Crystal, Symmetry, Functional, Cell volume [Å³], Number of atoms in the cell
Cu4AgNb, F-43m, PET-OMat-S (machine-learned potential), 327.0, 24